Calculated properties

Compound; Symmetry; Functional; Remark; Photon energy at which the direct absorption coefficient reaches 1 μm⁻¹ [eV]; Computed onset–gap separation (E_onset − E_gap) [eV]; Photon energy at which the direct absorption coefficient reaches 10 μm⁻¹ [eV]; α_dir(589 nm) [per μm]; Ideal solar cell efficiency η (thickness L = 0.5 μm, direct absorption) [%]
C10H18N4O2; P2_12_12; r²SCAN+rVV10 shifted to the HSE06 gap; -; 5.98; 0.18; 6.30; 0.00; 0.0
AcNaI4; C2/m; r²SCAN+rVV10 shifted to the HSE06 gap; -; 4.50; 1.06; 4.71; 0.00; 0.0
K2NaNbO4; I-4; r²SCAN shifted to the HSE06 gap; -; 6.30; 0.63; 6.60; 0.00; 0.0
Nb2O5; C2; r²SCAN shifted to the HSE06 gap; -; 3.89; 0.62; 3.96; 0.00; 0.1
ScCs3Se3; C2/m; r²SCAN+rVV10 shifted to the HSE06 gap; -; 3.69; 0.49; 3.99; 0.00; 0.9
C24H16Cd2N14O6; P-1; r²SCAN+rVV10 shifted to the HSE06 gap; -; 3.00; 0.05; 3.16; 0.00; 4.2
InHF4; C2/c; r²SCAN+rVV10 shifted to the HSE06 gap; -; 6.77; 0.12; 7.64; 0.00; 0.0
ErNaSi2O6; C2/c; r²SCAN shifted to the HSE06 gap; 4f levels left out; 7.35; 0.56; 8.23; 0.00; 0.0
C14H8Cl2N4; P2_1/c; r²SCAN+rVV10 shifted to the HSE06 gap; -; 2.95; 0.00; 3.85; 0.00; 3.3
GaNa2CsF6; R3; r²SCAN shifted to the HSE06 gap; -; 8.30; 0.24; 8.93; 0.00; 0.0
Cs3As2Cl9; P-3m1; r²SCAN+rVV10 shifted to the HSE06 gap; -; 3.24; 0.04; 3.51; 0.00; 2.5
RbAtCl4; I4/mcm; r²SCAN+rVV10 shifted to the HSE06 gap; -; 3.57; 0.22; 4.47; 0.00; 0.7
K3Ca2SbO6; C2/m; r²SCAN shifted to the HSE06 gap; -; 4.84; 0.33; 5.48; 0.00; 0.0
Bi(SeO3)Cl; P212121; r²SCAN shifted to the HSE06 gap + spin-orbit coupling; -; 4.17; 0.08; 4.31; 0.00; 0.0
NbIrSr2O6; C2/m; r²SCAN shifted to the HSE06 gap; -; 3.12; 0.39; 3.61; 0.00; 3.6
K4P4O8N4H4·4H2O; P2_1/c; r²SCAN shifted to the HSE06 gap; -; 7.68; 1.68; 8.29; 0.00; 0.0
Cs2SeBr4; I4/mmm; r²SCAN+rVV10 shifted to the HSE06 gap; -; 3.96; 1.07; 4.01; 0.00; 1.2
TlAgFe2Cl8; R-3; r²SCAN+U+rVV10 shifted to the HSE06 gap; -; 2.87; 0.00; 2.97; 0.00; 5.4
2H-CuAlO2; P63/mmc; r²SCAN shifted to the HSE06 gap; -; 3.94; 0.44; 3.97; 0.00; 0.0
TlSbF4; P21/c; r²SCAN shifted to the HSE06 gap; -; 5.44; 0.25; 5.75; 0.00; 0.0
Ta3Y7O18; P-1; r²SCAN shifted to the HSE06 gap; -; 4.86; 0.30; 5.62; 0.00; 0.0
ordered Cs0.4Rb0.6F; C2/m; r²SCAN shifted to the HSE06 gap; -; 7.36; 0.19; 8.80; 0.00; 0.0
HfCdCsF7; Cmcm; r²SCAN shifted to the HSE06 gap; -; 8.06; 0.67; 8.67; 0.00; 0.0
Ba2Sc2B4O11; C2/c; r²SCAN shifted to the HSE06 gap; -; 6.36; 1.04; 6.75; 0.00; 0.0
CoBeSi2O6; Ibam; r²SCAN+U shifted to the HSE06 gap; -; 5.38; 0.32; 7.03; 0.00; 0.0
HoTmO4H2; Pm; r²SCAN shifted to the HSE06 gap; 4f levels left out; 6.25; 0.52; 6.70; 0.00; 0.0
Zr2PdNaF11; C2/m; r²SCAN shifted to the HSE06 gap; -; 4.46; 0.01; 4.50; 0.00; 0.0
ZnMnO3; C2/m; r²SCAN+U shifted to the HSE06 gap; -; 3.54; 0.35; 3.70; 0.00; 1.0
C17H40N8O10; C2; r²SCAN+rVV10 shifted to the HSE06 gap; -; 6.58; 0.29; 7.08; 0.00; 0.0
Sr3Al2HfO8; P-3m1; r²SCAN shifted to the HSE06 gap; -; 5.34; 0.12; 6.33; 0.00; 0.0
GaAcSrS4; P2_1/m; r²SCAN+rVV10 shifted to the HSE06 gap; -; 3.75; 1.06; 4.48; 0.00; 0.6
C26H28N6O4S2; P-1; r²SCAN+rVV10 shifted to the HSE06 gap; -; 3.82; 0.03; 3.94; 0.00; 0.2